First-principles data

Calculations on CFN (Pmmn) (at 1.5 GPa) with r2SCAN+D3(BJ) yield a mean electron mass of 0.66 electron masses. Calculations on C22H18O2 (P-1) (at 4 GPa) with r2SCAN+D3(BJ) (remark: doubtful: the cell isn't fully relaxed) yield a mean electron mass of 4.02 electron masses. Calculations on BaPd2S4 (P21/m) (-0.8% biaxial strain in the (001) plane) with DFT (PBEsol) yield a mean electron mass of 0.98 electron masses. With r2SCAN+rVV10, we obtain for PbHgI2 (R3m) a mean electron mass of 0.33 electron masses. With BEEF-vdW, we obtain for CsLuTe2 (P63/mmc) a mean electron mass of 0.47 electron masses. Measurements on InSe (phase not stated) find an electron mass of 0.143 m_e. Calculations on InSe (Pnnm) with r2SCAN+rVV10 yield a mean electron mass of 0.21 electron masses. With r2SCAN+D3(BJ), we obtain for C8H7ClO2Ru (P-1) (at 4 GPa) (remark: doubtful) a mean electron mass of 2.87 electron masses. Calculations on Hf2SnS5Se (P3m1) with r2SCAN+D3(BJ) yield a mean electron mass of 0.52 electron masses. Calculations on AgLaSrTe3 (P21/m) with r2SCAN+rVV10 yield a mean electron mass of 0.49 electron masses. With r2SCAN+U, we obtain for Cr3B7O13Cl (F-43c) a mean electron mass of 31.00 electron masses. With r2SCAN+rVV10, we obtain for C18H12FNO3 (P-1) a mean electron mass of 5.50 electron masses. With r2SCAN+rVV10, we obtain for Li2O4Pd3 (Immm) (remark: doubtful) a mean electron mass of 1.86 electron masses. With r2SCAN+rVV10, we obtain for AsKSr (Pnma) a mean electron mass of 0.23 electron masses. With r2SCAN meta-GGA, we obtain for LiNb7O12 (P21/c) a mean electron mass of 8.80 electron masses. With r2SCAN+U+rVV10, we obtain for Br8Li3MnNa3 (R-3m) a mean electron mass of 12.00 electron masses. With r2SCAN+rVV10, we obtain for KSe3 (C2) a mean electron mass of 0.67 electron masses. Calculations on schafarzikite-type MgO4Sb2 with r2SCAN meta-GGA yield a mean electron mass of 1.00 electron masses. Calculations on C2HCl5 (Pnma) (at 1.5 GPa) with r2SCAN+rVV10+SOC yield a mean electron mass of 2.10 electron masses. Calculations on C4H7N3Te2 (P21/c) with rMS-RPBEl (remark: doubtful: the cells may differ in a second way, such as a distortion that only some of them made, so their differences needn't come from the stated change) yield a mean electron mass of 0.36 electron masses. Calculations on BeF6Na4 (Cc) with r2SCAN meta-GGA yield a mean electron mass of 0.64 electron masses. With DFT-LDA, we obtain for BrCl3Ta (C2/m) a mean electron mass of 1.39 electron masses. Calculations on O4TaY (P21/c) with r2SCAN meta-GGA yield a mean electron mass of 0.72 electron masses. Calculations on C7H5NO5 (P-1) with rVV10 (remark: doubtful: the cell isn't fully relaxed) yield a mean electron mass of 3.39 electron masses. With r2SCAN+rVV10, we obtain for C15H14N4O (P21) a mean electron mass of 5.80 electron masses.